Computed values

Th2ZnCsSbTe4 (space group I4/mcm); r²SCAN; cell volume (Z = 4) 1219 Å³
PdNiBi2 (space group P-3m1); vdW-DF-C09; cell volume 84.05 Å³; number of formula units Z 1; volume per atom 21.01 Å³
Ga4Al2P3As3 (space group Pm); r²SCAN; cell volume (Z = 1) 258.3 Å³; volume per atom 21.52 Å³
VTiO4 (space group C2/m); CHGNet 0.3.0 (machine-learned potential); cell volume 291.8 Å³; number of formula units Z 4
Al2YSi2 (space group P-3m1); SCAN; cell volume (Z = 1) 99.39 Å³
KSiH3 (space group P2_1/m); r²SCAN; cell volume 160.3 Å³; number of formula units Z 2
AgMg2Li (space group Fm-3m); r²SCAN; cell volume (16 atoms) 293.0 Å³; volume per atom 18.31 Å³
CrHf4C2Te (space group P-6m2); r²SCAN (remark: doubtful); cell volume (Z = 1) 135.9 Å³
Cd2Mg2Cs4SbAs3 (space group Fmm2); PET-OMat-S (machine-learned potential); cell volume 1636 Å³; number of formula units Z 4
cubic MoBaO3; SevenNet-l3i5 (machine-learned potential); cell volume 71.64 Å³; number of formula units Z 1
GeSb2Se2Te2 (space group I-4m2); SevenNet-0 (machine-learned potential); cell volume 410.1 Å³; number of atoms in the cell 14
IrAsBr2 (space group P3m1); r2SCAN+rVV10; cell volume (Z = 1) 95.44 Å³
NbSr2BaO5 (space group Immm); r²SCAN; cell volume 286.9 Å³; number of formula units Z 2
AlB2-type TaB2 (space group P6/mmm); PBEsol; cell volume (3 atoms) 27.16 Å³
Sn9Si7 (space group P3m1); GFN1-xTB (tight binding); cell volume (16 atoms) 450.6 Å³
C24H15F6O8AsS8 (space group P-1); r2SCAN+D3(BJ); cell volume 702.3 Å³; number of atoms in the cell 62